crystal  space group  theory  remark  result
K4SnTe4  P-42_1c, no. 114  DFT-PBE  -  volume of the conventional unit cell 797.8 Å³; number of atoms in the cell 18
BaCa3Al8  P3m1, no. 156  PET-OMat-S (machine-learned potential)  -  unit cell volume (12 atoms) 273.9 Å³
calcium bromide chloride  Pmn2_1, no. 31  DFT-PBE  -  unit cell volume 189.8 Å³; number of atoms in the cell 6; volume per atom 31.63 Å³
Cs10Si4Te3  P1, no. 1  DFT-r2SCAN  -  unit-cell volume (Z = 1) 818.4 Å³
MgSn3C  Pm-3m, no. 221  PET-MAD-S 1.6 (machine-learned potential)  -  unit cell volume (5 atoms) 109.2 Å³
PbCd2Sn2S5  I4/mmm, no. 139  DFT-PBE  -  volume of the unit cell 477.9 Å³; number of formula units Z 2
tungsten trioxide  P-42_1m, no. 113  r²SCAN+rVV10  -  unit cell volume 222.3 Å³; number of atoms in the cell 16; volume per atom 13.89 Å³
β-sodium disulfide  -  DFT-PBEsol  -  cell volume (8 atoms) 172.6 Å³
GaAlAsSb  R3m, no. 160  DFT (LDA)  -  conventional cell volume (hexagonal axes) 303.1 Å³; number of formula units Z 3; volume per atom 25.26 Å³
C14 Be2Mo  -  optPBE-vdW  -  conventional cell volume (Z = 4) 126.3 Å³
ThAlSiC2  P3m1, no. 156  vdW-DF-cx  -  unit cell volume (5 atoms) 65.80 Å³; volume per atom 13.16 Å³
spinel cobalt chromite  Fd-3m, no. 227  r²SCAN+U  -  unit-cell volume 582.4 Å³; number of atoms in the cell 56
Hf3Ta2Si3B  P6_3/mcm, no. 193  DFT-r2SCAN  -  unit cell volume 282.8 Å³; number of formula units Z 2
LaY  R3m  PET-OMat-S (machine-learned potential)  -  unit cell volume (hexagonal axes, Z = 9) 625.7 Å³
BiCuOS  P4/nmm  MS-B86bl  -  unit cell volume (Z = 2) 129.3 Å³
Ba2PbS3  P-3m1  WC  -  cell volume V (6 atoms) 179.0 Å³
NaCl-type ytterbium telluride  -  BLYP  -  unit cell volume (8 atoms) 270.3 Å³
Rb3LiPa2Te6  C2/m, no. 12  r²SCAN+rVV10  -  conventional cell volume 902.4 Å³; number of atoms in the cell 24
K2BaTa2O7  I4/mmm, no. 139  SevenNet-0 (machine-learned potential)  -  volume of the unit cell (Z = 2) 365.3 Å³
Cs4Li3TaAs4  I-42m, no. 121  r²SCAN+rVV10  -  unit cell volume (24 atoms) 698.9 Å³
LaYFe2O6  P-3m1, no. 164  SevenNet-l3i5 (machine-learned potential)  not the ground state  conventional cell volume (Z = 1) 137.8 Å³
Pb7Si3  R3m, no. 160  BEEF-vdW  -  volume of the unit cell (hexagonal axes, Z = 3) 1078 Å³; volume per atom 35.95 Å³
CsK3Ag2Bi2  Pm, no. 6  PBE+D3(BJ)  -  cell volume V 287.2 Å³; number of atoms in the cell 8
Mg2SnZn3S3Se3  P31m, no. 157  DFT-PBE  -  volume of the unit cell (12 atoms) 296.7 Å³